Calculated properties

compound & space group & system & theory & work function [eV] \\
\hline
TaFe$_2$(211) surface & Fd$\bar{3}$m, cubic & - & r²SCAN & 4.26 \\
TaRu$_2$(010) surface & Pnma, orthorhombic & - & r²SCAN & 4.56 \\
Li$_2$PtIn(111) surface & F$\bar{4}$3m, cubic & terminated by half a plane of Li, with In beneath & r²SCAN & 3.50 \\
zircon-type thulium vanadate(110) surface & - & 5.0 Å thin film & GAM & 7.03 \\
ordered Hf$_{0.5}$Zr$_{1.5}$Au(110) surface & P4mm, tetragonal & 6.9 Å thin film & HSE06 & 3.79 \\
LaPaNi$_2$Si$_2$(01$\bar{1}$2) surface & P$\bar{3}$m1, trigonal & spin-restricted & r²SCAN & 2.79 \\
YCuP2 & P4/nmm & (112) surface, ending in P over Y & r²SCAN & 4.18 \\
Y3Ge7 & Cmmm & (001) surface, ending in Ge (out of 5 Ge) over Y3Ge2 & r²SCAN & 4.16 \\
YPd$_2$Sb(100) surface & Fm$\bar{3}$m, cubic & terminated by half a plane of Pd, with YSb beneath & r²SCAN & 3.77 \\
Ca$_2$Ni$_3$CuSi$_2$(10$\bar{1}$1) surface & P3m1, trigonal & Ni-terminated, with Cu beneath & r²SCAN & 3.65 \\
Mg$_3$MnNi$_2$(110) surface & Fd$\bar{3}$m, cubic & terminated by 2 Mg, with Mn and Ni beneath & r²SCAN & 3.43 \\
Sc$_6$RhTe$_2$(11$\bar{2}$0) surface & P$\bar{6}$2m, hexagonal & Sc-terminated, with 2 Sc beneath & r²SCAN & 3.19 \\
Zr6AlN & R-3 & (21-31) surface & r²SCAN & 4.12 \\
NbWMo$_2$(100) surface & Immm, orthorhombic & 6.3 Å thin film & HSE06 & 4.05 \\
TaIr(001) surface & Pmma, orthorhombic & Ir-terminated, with 2 Ta beneath & r²SCAN & 4.69 \\
Ag$_3$SeF$_2$(010) surface & Immm, orthorhombic & 10.3 Å thin film & LDA & 5.55 \\
MnFePtNi$_3$(110) surface & P4mm, tetragonal & 7.4 Å thin film & vdW-DF-cx & 4.61 \\
YNi$_2$P$_2$(001) surface & I4/mmm, tetragonal & terminated by half a plane of Y, with P beneath & r²SCAN & 2.72 \\
Y3Au2In & P4/mmm & (001) surface, ending in In over Y & r²SCAN & 4.00 \\
Fe5Ga3 & Cmmm & (111) surface & r²SCAN & 4.34 \\
Zr$_6$AuAg(100) surface & I4/mmm, tetragonal & 11.2 Å thin film & r2SCAN+D3(BJ) & 3.86 \\
Nb$_6$IrSi(100) surface & Pmna, orthorhombic & - & r²SCAN & 3.88 \\
Sc$_4$SbTe$_3$(10$\bar{1}$0) surface & P6$_3$/mmc, hexagonal & - & r2SCAN+rVV10 & 3.82 \\
Ni$_3$Si$_4$(11$\bar{2}$0) surface & R$\bar{3}$m, rhombohedral & 9.0 Å thin film & HSE06 & 4.92 \\
rhombohedral trinickel diselenide(0001) surface & R32, rhombohedral & 4.7 Å thin film & PBEsol & 5.20 \\
La$_2$ZnGa$_{10}$(001) surface & I4/mmm, tetragonal & terminated by half a plane of La, with Ga beneath & r²SCAN & 3.25 \\
Mg$_4$Pd$_5$Cu(110) surface & P4/mmm, tetragonal & 8.9 Å thin film & PBEsol & 4.18 \\
Fe6Ga2B & Pnnm & (012) surface & r²SCAN & 4.29 \\
Mg$_5$Rh$_4$In(110) surface & P4/mmm, tetragonal & 6.6 Å thin film & r²SCAN & 4.28 \\
Ta$_3$WRu(110) surface & Cmcm, orthorhombic & - & r²SCAN & 4.07 \\
Mg$_4$Rh$_3$Au(0001) surface & R$\bar{3}$m, rhombohedral & - & r²SCAN & 4.13 \\
Hf$_2$CuGa$_2$(100) surface & P4/mbm, tetragonal & 9.5 Å thin film & BEEF-vdW & 4.14 \\